Simulation summary

According to DFT (r2SCAN), Mg6Pd2Au [P-3m1] has a theoretical band gap with spin-orbit coupling of 0.00 eV. At the r²SCAN+rVV10 level, K2Mn3Te4 [Ibam] shows a rms displacement at 298 K (K, a) of 0.175 Å, a rms displacement at 298 K (K, b) of 0.171 Å, a rms displacement at 298 K (K, c) of 0.192 Å, a rms displacement at 298 K (Mn, a) of 0.133 Å, a rms displacement at 298 K (Mn, b) of 0.134 Å and a rms displacement at 298 K (Mn, c) of 0.141 Å. According to hybrid DFT (HSE06), the O vacancy (V_O) in Sr6ZrO8 [Fm-3m] (site multiplicity 24, Wyckoff letter e, coordinates 0.21 0 0) (remark: further charges may be stable) has a transition level above valence band (+2/+1) of 2.77 eV, a transition level below conduction band (+2/+1) of 2.53 eV, a transition level above valence band (+1/0) of 4.12 eV and a transition level below conduction band (+1/0) of 1.18 eV. According to HSE06 + SOC, negative charge carriers (e⁻) in calcium borohydride borate [Cmc2_1] has a Seebeck coefficient at 600 K (doping 1e+18 per cm³) of -575 μV/K, a Seebeck coefficient at 600 K (doping 1e+19 per cm³) of -378 μV/K, a Seebeck coefficient at 600 K (doping 1e+20 per cm³) of -192 μV/K and a Seebeck coefficient at 600 K (doping 1e+21 per cm³) of -59 μV/K. At the r²SCAN+rVV10 level, C6H15ClN2O [P2_1] shows an electron mass (along a) of 5.8 m_e and an electron mass (along b) of 10 m_e. According to DFT (r2SCAN), NbPd4Cu2 [P1] has a states at the Fermi level of 0.50 per eV per atom. At the r²SCAN+rVV10 with HSE06 band edges level, pyrochlore-type lanthanum zirconate (110) covered by trigonal CaMg2As2(0001) shows a valence offset (film less substrate) of 3.59 eV and a conduction offset (film less substrate) of -0.12 eV. At the r²SCAN with HSE06 band edges level, a Cu interstitial (Cu_i) in Cu10Te4S13 [Cm] (Δμ at the growth limit of lowest defect ΔH_f) shows a formation energy with Fermi level in mid gap of 0.83 eV. At the r²SCAN+rVV10 level, amorphous Al2O3–La2O3–Nb2O5 (61 mol% Al2O3, 27 mol% La2O3, 12 mol% Nb2O5) (remark: a learned potential made the glass) shows a harmonic heat capacity (100 K) of 0.193 J/(g K), a harmonic heat capacity (150 K) of 0.300 J/(g K), a harmonic heat capacity (200 K) of 0.387 J/(g K), a harmonic heat capacity (250 K) of 0.455 J/(g K), a harmonic heat capacity (300 K) of 0.508 J/(g K) and a harmonic heat capacity (400 K) of 0.578 J/(g K). According to PET-OMat-S (machine-learned potential), ordered Mg0.25Zn0.75SnAs2 [P1] has a lowest optical phonon at the zone centre (negative if imaginary) of 43.87 cm⁻¹. According to r²SCAN+rVV10, the defect chalcopyrite zinc aluminum telluride (001)/tetragonal germanium dioxide (110) interface, coincidence cell 2 has a work of separation of 0.531 J/m², a shortest distance across of 1.87 Å and an interface dipole of 0.223 eV. At the hybrid DFT (HSE06) level, FrCuF5 [Immm] shows a sizes of the largest moments within atomic spheres (Cu) of 0.57 μB. According to r²SCAN + SOC, AgZrCl5 [C2/c] has a valence spin splitting of 0.00 meV, a valence spin splitting coefficient α of 0.00 eV Å, a conduction spin splitting of 0.00 meV and a conduction spin splitting coefficient α of 0.00 eV Å. According to r²SCAN+rVV10, C18H12BrNO3 [P1] has a theoretical least direct gap of 2.31 eV. According to r²SCAN+SOC, Au2ZnSiS2Te2 [C2] has a formation energy of -0.27 eV per atom. At the DFT (r2SCAN) level, V2Ru3Ga [P4/mmm] shows a nearest neighbours (V–Ru) of 2.55 Å and a nearest neighbours (Ru–Ga) of 2.62 Å. At the DFT (r2SCAN) level, AlTi4S8 [F-43m] shows a formation energy of -1.54 eV per atom. At the MACE-MPA-0 (machine-learned potential) level, CsBe4Sb3 [P4/mmm] shows a lowest optical phonon at the zone centre (negative if imaginary) of -68.40 cm⁻¹. According to DFT (r2SCAN), the (111) face of face-centered cubic gold (Au-terminated, with Au beneath) has a tensile surface stress averaged over directions of 3.5 N/m. According to r²SCAN+rVV10 with HSE06 band edges, antisite Zn on the Mg sublattice (Zn_Mg) in ordered Mg0.8Zn0.2Se [R3m] (Wyckoff 3a (0, 0, 0.4), at the chemical potential limit that most favors the defect) has a formation energy with Fermi level in mid gap of 0.02 eV. At the DFT (r2SCAN) level, CdBeSe2 [I-42d] shows a rms displacement at 298 K (Cd, c) of 0.125 Å, a rms displacement at 298 K (Cd, perpendicular to c) of 0.112 Å, a rms displacement at 298 K (Be, c) of 0.104 Å, a rms displacement at 298 K (Be, perpendicular to c) of 0.104 Å, a rms displacement at 298 K (Se, c) of 0.097 Å and a rms displacement at 298 K (Se, perpendicular to c) of 0.092 Å. At the DFT (r2SCAN) level, Fe2CoPd3 [P4/mmm] shows a density of 10.06 g/cm³, an energy above competing phases of 46 meV/atom, a cohesive energy of 4.53 eV/atom and a states at Fermi level of 0.54 per eV per atom. At the r²SCAN shifted to the HSE06 gap level, FeSeS [Pmn2_1] shows a theoretical onset above band gap of 0.80 eV, an onset of direct absorption at 10 per μm of 2.62 eV, a direct absorption at 589 nm of 0.00 per μm and an efficiency of an ideal solar cell 0.5 μm thick by direct absorption of 7.2 %. At the r²SCAN shifted to the HSE06 gap level, γ-manganese selenide shows an onset of direct absorption at 1 per μm of 3.43 eV, a theoretical onset above band gap of 0.15 eV, an onset of direct absorption at 10 per μm of 3.72 eV, a direct absorption at 589 nm of 0.00 per μm and an efficiency of an ideal solar cell 0.5 μm thick by direct absorption of 1.6 %. According to r²SCAN+rVV10, CuTe3 [R-3m] has a width of hyperbolic range of 0.00 eV and a mean interband ε2 from 800 to 2500 nm of 76. At the PET-OMat-S (machine-learned potential) level, a substitutional Hf impurity at the Y site (Hf_Y) (8-fold site) in Y3SbO7 [Cmcm] (1 out of 12) shows a substitution energy of 0.88 eV. According to DFT (r2SCAN), europium(II) borohydride [Pbcn] has an elastic constant (C11) of 30.7 GPa, an elastic constant (C12) of 17.4 GPa, an elastic constant (C13) of 11.5 GPa, an elastic constant (C22) of 40.1 GPa, an elastic constant (C23) of 16.3 GPa and an elastic constant (C33) of 42.4 GPa. According to DFT (r2SCAN), RuIn3 [P4_2/mnm] has a powder d of 0.00 pm/V and a largest d with pump and harmonic polarised alike of 0.00 pm/V. Experiment gives Cu8GeSe6 (α, hexagonal, P63cm) a density of 6.6 g/cm³. According to DFT (r2SCAN), Cu8GeSe6 [Cc] has an energy above hull of 72 meV/atom, a cohesive energy of 3.50 eV/atom and a density of 6.34 g/cm³. At the PBEsol+SOC level, the (100) face of PrTeCl [P4/nmm] (film thickness 4.4 Å) shows a net magnetic moment of 0.66 μB per atom. According to DFT (r2SCAN), Cu3AgZn4 [I4/mmm] has a net magnetic moment of 0.00 μB per atom. According to BLYP, gamma-MnS [P63mc] (spins up-up-down-down) has a net magnetic moment of 0.00 μB per atom.